Pb6CdTe7 (I4/mmm) by PET-OMAD-S (machine-learned potential) => conventional cell volume (Z = 2) 911.6 Å³
PNO (I212121) by SCAN => conventional cell volume (12 atoms) 147.6 Å³
K3LiCr2O8 (P-3m1) by DFT-r2SCAN => conventional cell volume 205.1 Å³, number of formula units Z 1
TiGeS2Se2 (P-3m1) by DFT (LDA) => conventional cell volume (Z = 1) 116.3 Å³
TaTcIrAl (F-43m) by DFT-r2SCAN => conventional cell volume 237.9 Å³, number of formula units Z 4
silver cobalt oxide (AgCoO2) (R-3m) by DFT (LDA) => conventional cell volume (hexagonal axes) 120.7 Å³, number of atoms in the cell 12
PbCrF6 (R-3m) by MACE-MPA-0 (machine-learned potential) => conventional cell volume (hexagonal axes) 329.2 Å³, number of atoms in the cell 24
magnesium metasilicate (MgSiO3) (Cm) by rigid-ion Morse (force field) => conventional cell volume 202.0 Å³, number of formula units Z 4, volume per atom 10.10 Å³
KZnCrO4F (Pna21) by DFT-r2SCAN => conventional cell volume 981.1 Å³, number of atoms in the cell 64
Sn14Te13S (R-3) by HSEsol => conventional cell volume (hexagonal axes) 2558 Å³, number of atoms in the cell 84
MgBi2F12 (P-1) by PET-MAD-S 1.6+D3(BJ) (machine-learned potential) => conventional cell volume 202.8 Å³, number of atoms in the cell 15, volume per atom 13.52 Å³
Sr2NiTeO6 (I4/m) by DFT-PBEsol (remark: not the ground state) => conventional cell volume (20 atoms) 244.6 Å³
Fe3Al (Fm-3m) by MEAM (force field) => conventional cell volume (Z = 4) 190.9 Å³
titanium (Ti) (Im-3m) by DFT-r2SCAN => conventional cell volume 34.41 Å³, number of atoms in the cell 2
Sc2NiGe (P21/m) by r2SCAN+rVV10 => conventional cell volume (8 atoms) 141.1 Å³
YZn3 (Pmmn) by DFT-r2SCAN => conventional cell volume (8 atoms) 147.5 Å³